Computed values

At the GGA-PBEsol level, Cs2PtHgBr6 (1 0 0) (space group I4/mmm) (d_slab = 15.6 Å) shows a theoretical bandgap of 0.84 eV. According to r2SCAN+rVV10, In–Zn–Ge–O glass (14.6 at.% In, 14.6 at.% Zn, 11.4 at.% Ge and 59.3 at.% O) (remark: a learned potential made the glass) has a density (d) of 5.785 g/cm^3, a Young's modulus (Y) of 91.834 GPa, an average cation CN of 4.821, an average bond length of 2.009 angstrom and an energy of formation ΔE_f of -1.723 eV atom⁻¹. At the r²SCAN level, Hf3B4Se (space group P-6m2) shows a theoretical density of 11.38 g/cm^3, a decomposition energy (negative if stable) of 72 meV per atom, a cohesive energy E_c of 6.87 eV atom⁻¹ and a DOS at the Fermi level of 0.11 per eV per atom. At the r2SCAN+U+rVV10 level, Rb2CrBr2Cl2 (space group Cmce) shows a Cr quadrupolar coupling magnitude of 18.4 MHz, a highest ν_NQR(Cr) of 9.28 MHz, a principal component of the electric field gradient at the bromine site of 15.2 ×10²¹ V/m², an EFG asymmetry parameter η at the Br site of 0.13, a Br quadrupolar coupling magnitude of 114 MHz and a highest ν_NQR(Br) of 57.0 MHz.